First-principles data

When tetragonal RhVO4 (space group No. 109) is calculated with r2SCAN, the total-energy difference E(nonpolar reference) − E(polar) is 380 meV atom⁻¹. When AgIn2SbTe2 (space group Cmc21) is calculated with r2SCAN+rVV10, the total-energy difference E(nonpolar reference) − E(polar) is 116 meV atom⁻¹.